{"formula": "Cs₂InScS₄", "sg": "P3̄m1, trigonal", "xc": "r2SCAN0", "unit cell volume [Å³]": 208.9, "number of formula units Z": 1, "volume per atom [Å³]": 26.12}
{"formula": "Cs₄Au₂SbP", "sg": "Amm2, orthorhombic", "xc": "PBEsol", "cell volume V (16 atoms) [Å³]": 591.5}
{"formula": "calcite-type AlBO3", "sg": "R-3c", "xc": "r2SCAN0", "volume of the unit cell (hexagonal axes, Z = 6) [Å³]": 232.8}
{"formula": "Y₂Au₄Al", "sg": "R3̄m, rhombohedral", "xc": "r2SCAN", "cell volume V (hexagonal axes) [Å³]": 445.0, "number of atoms in the cell": 21}
{"formula": "HgCN₂", "sg": "P2₁/c, monoclinic", "xc": "rVV10", "unit cell volume [Å³]": 251.9, "number of formula units Z": 4}
{"formula": "Cu", "xc": "GFN1-xTB (tight binding)", "unit cell volume [Å³]": 55.90, "number of atoms in the cell": 4}
{"formula": "ZrSiC₂", "sg": "Cm, monoclinic", "xc": "PBEsol", "unit-cell volume [Å³]": 314.5, "number of formula units Z": 6}
{"formula": "CoPtGeSi", "sg": "Pm, monoclinic", "xc": "MACE-MPA-0 (machine-learned potential)", "conventional cell volume [Å³]": 113.6, "number of atoms in the cell": 8}